First-principles data

Formula  Method  Result
P63/mmc AuSn(0001) on Fm-3m Ag(111), fit 3  r2SCAN+rVV10  shortest interfacial contact distance 2.68 Å
R-3m BaTiF6(01-12) on I-42d SiO2(100)  r2SCAN+rVV10  shortest interfacial contact distance 1.64 Å
PdSi (011) (Pnma)/BaGeO3 (001) (P2_12_12_1)  r2SCAN+rVV10  shortest interfacial contact distance 1.75 Å; interface dipole 3.04 eV
Pd5B2 (100) (C2/c)/WSe2 (0001) (P6_3/mmc)  r2SCAN+rVV10  shortest interfacial contact distance 2.51 Å; interface dipole 0.473 eV
Pm-3m Sr3SnO(110) on Cmc21 Ge2ON2(110)  r2SCAN+rVV10  shortest interfacial contact distance 2.50 Å; interface dipole -2.96 eV
P-6m2 MoC(10-10) on P-3m1 SrZn2As2(10-11)  r2SCAN+rVV10  shortest interfacial contact distance 2.03 Å; interface dipole 1.85 eV
MoN (11-20) (P6_3mc)/Mg2GeO4 (111) (Fd-3m)  r2SCAN+rVV10  shortest interfacial contact distance 2.03 Å; interface dipole -0.97 eV
Ti3B4 (001) (Immm)/ScPtSb (110) (F-43m)  r2SCAN+rVV10  shortest interfacial contact distance 2.58 Å; interface dipole -0.03 eV
WB (001) (I4_1/amd)/YF3 (010) (Pnma)  r2SCAN+rVV10  shortest interfacial contact distance 2.50 Å; interface dipole 0.55 eV
Ni2B (101) (I4/mcm)/BaMgF4 (010) (Cmc2_1)  r2SCAN+rVV10  shortest interfacial contact distance 2.04 Å; interface dipole 1.10 eV
NiAl (110) (Pm-3m)/K2Te (110) (Fm-3m)  r2SCAN+rVV10  shortest interfacial contact distance 3.06 Å; interface dipole 2.35 eV
MgGeAs2 (001) (I-42d)/InAs (100) (F-43m)  r2SCAN+rVV10  shortest interfacial contact distance 2.45 Å
TaB (010) (Cmcm)/PbTiO3 (100) (P4mm)  r2SCAN+rVV10  shortest interfacial contact distance 2.00 Å; interface dipole 0.94 eV
NbP (001) (I4_1md)/AlAs (110) (F-43m)  r2SCAN+rVV10  shortest interfacial contact distance 2.59 Å
Al (111) (Fm-3m)/NbO2 (101) (I4_1/a)  r2SCAN+rVV10  shortest interfacial contact distance 1.81 Å; interface dipole 0.541 eV
Ti3Al (10-10) (P6_3/mmc)/InS (010) (Pnnm)  r2SCAN+rVV10  shortest interfacial contact distance 2.32 Å; interface dipole -2.43 eV
Mo2C (101) (Pbcn)/K2O (110) (Fm-3m)  r2SCAN+rVV10  shortest interfacial contact distance 1.89 Å; interface dipole 3.94 eV
Au (100) (Fm-3m)/Al2O3 (100) (C2/m)  r2SCAN+rVV10  shortest interfacial contact distance 2.83 Å; interface dipole 0.953 eV
Ni3S2 (10-11) (R32)/Ba3In2O6 (001) (I4/mmm)  r2SCAN+rVV10  shortest interfacial contact distance 1.98 Å; interface dipole 1.72 eV
P63/mmc CrSb(10-10) on P-4m2 Si3Ge(210) [diamond structure (310)]  r2SCAN+rVV10  shortest interfacial contact distance 2.55 Å; interface dipole 0.00526 eV
Hf3Si2 (110) (P4/mbm)/ZnWO4 (110) (P2/c)  r2SCAN+rVV10  shortest interfacial contact distance 2.04 Å; interface dipole -1.55 eV
VN (100) (Fm-3m)/BeTe (100) (F-43m)  r2SCAN+rVV10  shortest interfacial contact distance 1.61 Å; interface dipole -1.62 eV
Li (100) (Im-3m)/Pd7Se2 (001) (P2_1/c)  r2SCAN+rVV10  shortest interfacial contact distance 2.36 Å; contact potential Vc -1.88 eV
ScAs (100) (Fm-3m)/MoS2 (0001) (P6_3/mmc)  r2SCAN+rVV10  shortest interfacial contact distance 3.20 Å; interface dipole -0.209 eV